Calculated properties

[PBE+U] monoclinic MnCo₄SbO₈ in C2/m (remark: another spin order may be lower): net magnetic moment = 4.00 μB/formula unit
[PBEsol+SOC] tetragonal UPSe in P4/nmm (remark: doubtful): net magnetic moment = 1.53 μB/formula unit
[r²SCAN] tetragonal Os₃Ti₂Zr in P4/mmm: net magnetic moment = 0.00 μB/formula unit
[PBE+U] MgCoGe2O6 in C2/c (remark: other calculations of this phase find no net moment): net magnetic moment = 3.0 μB/formula unit